| formula | symmetry | system | functional | remark | result |
|---|---|---|---|---|---|
| monoclinic Sc6As2SeS3 | C2 | - | DFT (PBEsol) | - | electronic density of states near the Fermi level (within about 0.4 eV) 0.430 states/eV per atom; arithmetic mean of the Voigt and Reuss shear moduli 59.00 GPa; isotropic Young's modulus in the Voigt–Reuss–Hill (VRH) scheme 147.7 GPa; highest Gamma-point phonon wavenumber of the calculated cell 328.4 cm^-1; E_mix (ref. Sc3AsSe2 and Sc3AsS2, both Immm) 1.217 meV atom⁻¹; isotropic Poisson ratio (VRH) 0.251 |
| cubic Fe13Ge3 | Pm-3m | -0.75% (001) biaxial strain | r2SCAN meta-GGA | - | electronic density of states near the Fermi level (within about 0.4 eV) 0.634 states/eV per atom; spin polarisation near the Fermi level -44.47 %; highest spin moment of any atom 2.885 Bohr magnetons |
| tetragonal BaAl3Si | I4mm | - | TM | - | electronic density of states near the Fermi level (within about 0.4 eV) 0.381 states/eV per atom |
| trigonal HfSn3S7Te | P3m1 | - | r²SCAN+rVV10 | - | electronic density of states near the Fermi level (within about 0.4 eV) 0.153 states/eV per atom |
| orthorhombic Zr2CrMnCo2 | Cmcm | - | r2SCAN meta-GGA | doubtful: it relaxed to a cell whose proportions differ from the given one's by over 8% | electronic density of states near the Fermi level (within about 0.4 eV) 0.752 states/eV per atom; spin polarisation near the Fermi level -8.72 %; arithmetic mean of the Voigt and Reuss shear moduli 69.22 GPa; isotropic Young's modulus in the Voigt–Reuss–Hill (VRH) scheme 176.4 GPa; highest spin moment of any atom 3.066 Bohr magnetons; isotropic Poisson ratio (VRH) 0.274 |
| trigonal ZrPtSe2Te2 | P3m1 | phosphorus-for-selenium substitution (PSe) (next to 3 Zr), sublattice concentration 1/8 | r²SCAN+D3(BJ) | - | electronic density of states near the Fermi level (within about 0.4 eV) 0.180 states/eV per atom |
| hexagonal Ta4V3 | P6/mmm | neutral tantalum-on-vanadium antisite (Ta_{V}), 28-atom supercell | DFT (PBEsol) | - | electronic density of states near the Fermi level (within about 0.4 eV) 1.000 states/eV per atom |
| orthorhombic Ti3Ga5 | Pmmm | manganese-for-titanium substitution (MnTi) (next to 8 Ga and 4 Ti), sublattice concentration 1/12 | r²SCAN+rVV10 | - | electronic density of states near the Fermi level (within about 0.4 eV) 0.468 states/eV per atom; spin polarisation near the Fermi level 3.27 %; total spin moment per cell 2.412 Bohr magnetons; highest spin moment of any atom 3.618 Bohr magnetons |